DFT results

crystal	symmetry	method	remark	theoretical absorption threshold measured from the band-gap energy [eV]	direct optical absorption onset E_onset at 10 μm⁻¹ [eV]	absorption coefficient at 589 nm from direct transitions [per μm]	ideal PCE at 0.5 μm absorber thickness (direct transitions only) [%]
Fr2Pu2O7	C2/m	r²SCAN shifted to the HSE06 gap	-	0.00	2.34	0.00	16.2
Rb3Sm2TmTe6	C2/m	r²SCAN+rVV10 shifted to the HSE06 gap	4f levels left out	0.88	2.89	0.00	4.7
La6PtO12	R-3	r²SCAN shifted to the HSE06 gap	-	0.02	1.18	27	28.7
Ag2PHSe4	P1	r²SCAN shifted to the HSE06 gap	-	0.40	2.73	0.16	14.6
LaZn3P3	P63/mmc	r²SCAN shifted to the HSE06 gap	-	1.23	2.12	9.4	5.7
Ca3AsP2	P-62m	r²SCAN+rVV10 shifted to the HSE06 gap	-	1.01	2.50	1.1	8.2
Sr4Pd4O11	Pm	r²SCAN shifted to the HSE06 gap	-	0.30	1.31	48	22.6
HgNpVI6	P312	r²SCAN+U+rVV10 shifted to the HSE06 gap	-	0.28	1.43	1.5	23.2
Nb3AtBr7	P3m1	r²SCAN+rVV10 shifted to the HSE06 gap	-	0.08	1.22	3.4	28.1
Mg2In3CrS8	R-3m	r²SCAN shifted to the HSE06 gap	-	0.33	3.40	0.00	5.5
Rb2WF6	P-3m1	r²SCAN+U shifted to the HSE06 gap	-	4.03	6.32	0.15	1.1
Sr6S5	C2/m	r²SCAN+rVV10 shifted to the HSE06 gap	-	0.22	1.73	16	19.9